First-principles data

[r²SCAN] PdAu2Zn2 in R-3m, #166: plasma frequency = 6.9 eV, vF,rms = 1.19 ×10⁶ m/s, electron–phonon coupling-weighted log-average phonon energy ħω_log = 6.5 meV, coupling-weighted RMS phonon energy = 11 meV, λ⟨ω²⟩ = 35 meV², phonon energy at 50% of the integrated e-ph coupling strength λ = 6.4 meV
[r²SCAN] ZrNiAl-type TbPdAl: plasma frequency = 3.8 eV, vF,rms = 0.42 ×10⁶ m/s, electronic density of states N(EF) for both spin directions = 0.63 per eV per atom, λe-ph = 0.47, transport e-ph coupling strength (λtr) = 0.49, phonon energy ħω where cumulative λtr(ω) reaches λtr/2 = 12 meV
[PBEsol] NiPd in C2/m, #12: spin-resolved plasma frequency (majority channel) = 4.5 eV, Fermi-level DOS of majority-spin electrons = 0.15 per eV per atom, λep for majority-spin carriers = 0.063, electron–phonon transport coupling constant λtr for majority-spin carriers = 0.061, spin-resolved plasma frequency (minority channel) = 3.8 eV, N(EF) for minority spin = 1.51 per eV per atom
[r²SCAN] Pr2Ni2Sn in Immm, #71: plasma energy ħω_p along a = 3.5 eV, plasma frequency along the b axis = 3.0 eV, c-axis plasma frequency = 3.0 eV
[r²SCAN] Ti5CN4 in Immm, #71: plasma energy ħω_p along a = 6.6 eV, plasma frequency along the b axis = 7.1 eV, c-axis plasma frequency = 6.4 eV
[PBEsol] AuCrTe4 in P2/m: ħω_p for each spin channel = 1.2 eV, per-spin electronic density of states D(EF) = 0.14 per eV per atom, λe-ph (spin-up and spin-down carriers, each) = 0.26, spin-resolved λtr (either spin channel) = 0.28
[r²SCAN] La2NiPt3Si4 in P-4m2, #115: plasma energy ħω_p along a = 5.0 eV, c-axis plasma frequency = 2.4 eV
[r²SCAN] Ti3Si2 in P4/mbm, #127: plasma energy ħω_p along a = 3.0 eV, c-axis plasma frequency = 4.3 eV
[r²SCAN] YPdSn in P-62m, #189: plasma frequency = 3.0 eV, vF,rms = 0.47 ×10⁶ m/s, electronic density of states N(EF) for both spin directions = 0.34 per eV per atom, λe-ph = 0.21, transport e-ph coupling strength (λtr) = 0.24, phonon energy ħω where cumulative λtr(ω) reaches λtr/2 = 12 meV
[r²SCAN] Sc2GeAs in Cmcm: plasma frequency = 2.9 eV, vF,rms = 0.45 ×10⁶ m/s, electronic density of states N(EF) for both spin directions = 0.32 per eV per atom, λe-ph = 0.27, transport e-ph coupling strength (λtr) = 0.27, phonon energy ħω where cumulative λtr(ω) reaches λtr/2 = 19 meV